Calculated properties

1. germanium(IV) sulfate (P2₁/c, No. 14): a search for surface states (r2SCAN) (remark: may differ on a face or cut of like energy) calculated total in-gap energy width of surface states 1.22 eV, calculated extent of occupied surface states into the band gap 1.22 eV, calculated in-gap extent of unoccupied surface states below the bulk CBM 0.00 eV